RuCs3F7 [#127] | r²SCAN | paramagnetic Curie temperature θp: 0.044 K
CoCrTi2 [#123] | r²SCAN | paramagnetic Curie temperature θp: 631 K
RuAlBa2O6 [#225] | r²SCAN | paramagnetic Curie temperature θp: -302 K
Gd6WO12 [R-3] | r²SCAN | paramagnetic Curie temperature θp: -25 K
Co3Sc2Si [#194] | r²SCAN (remark: With all its spins parallel, the crystal lies 6.2 meV per spin above this order in r2SCAN, which is far more than in the model. So its spins don't follow the model, and none of these values can be relied on) | paramagnetic Curie temperature θp: 1050 K
AlNiY2O6 [#14] | r²SCAN+U | paramagnetic Curie temperature θp: 5.5 K
Pt2CoLa8 [#12] | r²SCAN | paramagnetic Curie temperature θp: 30 K
Mn3Tl2F8 [#12] | r²SCAN+U | paramagnetic Curie temperature θp: 17 K
V2ZrNa3S6 [#12] | r²SCAN | paramagnetic Curie temperature θp: -24 K